Simulation summary

Calculations on Ba1 Cs2 Ga4 O32 Sb8 Zn4 (P-4) with GGA-PBEsol yield a ΔH$_f$ of -1.66 eV per atom.
With r2SCAN meta-GGA, we obtain for NiAs-type CrSe (P63/mmc) a ΔH$_f$ of -0.69 eV per atom.
With HSE06 hybrid DFT, we obtain for Pb2 S2 Se4 Te1 (C2) (remark: doubtful: it includes the strain energy of another functional's geometry) a ΔH$_f$ of -0.01 eV per atom.
With r2SCAN meta-GGA, we obtain for K3MnO3 (P21/c) a ΔH$_f$ of -1.72 eV per atom.
Calculations on BaSn3O4 (P-62c) with r2SCAN meta-GGA yield a ΔH$_f$ of -1.86 eV per atom.
With r²SCAN+rVV10, we obtain for Bi4 Ni1 Pd3 Zr4 (Fmm2) a ΔH$_f$ of -0.46 eV per atom.
Calculations on PbHgSTe (I-4m2) with HSE06 hybrid DFT yield a ΔH$_f$ of -0.19 eV per atom.
With MACE-MPA-0 (machine-learned potential), we obtain for Al2 Cu1 Ni1 (P-6m2) a ΔH$_f$ of -0.30 eV per atom.
With N12, we obtain for Rb3 Se1 Ta1 Te3 (R3m) (remark: doubtful: it includes the strain energy of another functional's geometry) a ΔH$_f$ of -0.76 eV per atom.
Calculations on a random substitutional alloy of Nb$_3$Te$_{0.25}$Au$_{0.75}$ (Pm-3n) with r2SCAN meta-GGA yield a ΔH$_f$ of -0.14 eV per atom.
With HSE06 hybrid DFT, we obtain for Ti1 Zn2 Zr1 (Fm-3m) a ΔH$_f$ of -0.22 eV per atom.
With r2SCAN meta-GGA, we obtain for dichromium carbide (Pnma) a ΔH$_f$ of 0.10 eV per atom.
With GGA-PBEsol, we obtain for CdHg6Te7 (R3m) a ΔH$_f$ of -0.18 eV per atom.
With r²SCAN+rVV10, we obtain for AgCdInSe3 (Cm) a ΔH$_f$ of -0.56 eV per atom.
Calculations on a random substitutional alloy of Ti$_{0.75}$Hf$_{0.25}$B$_2$ (P6/mmm) with r2SCAN meta-GGA yield a ΔH$_f$ of -1.08 eV per atom.
Calculations on Cu2 Mg3 Pt3 (Immm) with DFT-LDA (remark: doubtful: it includes the strain energy of another functional's geometry) yield a ΔH$_f$ of -0.55 eV per atom.
With r2SCAN meta-GGA, we obtain for Y12Co6Bi (Im-3) a ΔH$_f$ of -0.20 eV per atom.
Calculations on MgCdSi2Sb3As (P1) with r2SCAN meta-GGA yield a ΔH$_f$ of -0.11 eV per atom.
Calculations on Fe2 Ge1 Ta1 (Fm-3m) with r2SCAN meta-GGA yield a ΔH$_f$ of -0.10 eV per atom.
Calculations on BiCmV$_2$O$_8$ (I-4m2) with r2SCAN meta-GGA yield a ΔH$_f$ of -2.64 eV per atom.
Calculations on trigonal lithium hexafluorozirconate with B3LYP yield a ΔH$_f$ of -3.74 eV per atom.
With r2SCAN meta-GGA, we obtain for Au2 La3 Pd7 (R-3m) a ΔH$_f$ of -0.77 eV per atom.
Calculations on Ba2 In1 Se4 (P-1) with r²SCAN+rVV10 yield a ΔH$_f$ of -1.67 eV per atom.
With r²SCAN+U, we obtain for Cu2 Na1 O2 (Pnma) a ΔH$_f$ of -1.06 eV per atom.
With r²SCAN+rVV10, we obtain for SnB2O3F2 (P31m) a ΔH$_f$ of -2.57 eV per atom.
With GGA-PBEsol, we obtain for Al7 Li1 Sr2 (P-4m2) a ΔH$_f$ of -0.21 eV per atom.
With rev-vdW-DF2, we obtain for S6 V2 Zn1 (C2/m) a ΔH$_f$ of -0.73 eV per atom.
With r2SCAN meta-GGA, we obtain for Na4AgPO4 (P21/c) a ΔH$_f$ of -1.83 eV per atom.
With GGA-PBEsol, we obtain for Mg2IrB2 (P4/mbm) a ΔH$_f$ of -0.13 eV per atom.
With r2SCAN meta-GGA, we obtain for Al7 Ir2 Mg3 (C2/c) a ΔH$_f$ of -0.45 eV per atom.
With r²SCAN+rVV10, we obtain for Al3 Se6 Y1 (P2$_1$/c) a ΔH$_f$ of -1.29 eV per atom.
With r2SCAN meta-GGA, we obtain for C7 Lu4 (P2$_1$/c) a ΔH$_f$ of -0.45 eV per atom.